Computed values

[DFT-PBE] perovskite KNiF₃: unit cell volume = 66.67 Å³, number of formula units Z = 1
[PBE+U] Cs2CuFeF6 [P-3m1]: conventional cell volume = 193.7 Å³, number of atoms in the cell = 10
[DFT (r2SCAN)] Sc₂Nb₃Cu [P4/mmm]: conventional cell volume = 111.6 Å³, number of atoms in the cell = 6, volume per atom = 18.60 Å³
[Stillinger-Weber (force field)] CdZn₂S₂Se [P6₃mc]: volume of the unit cell (12 atoms) = 268.4 Å³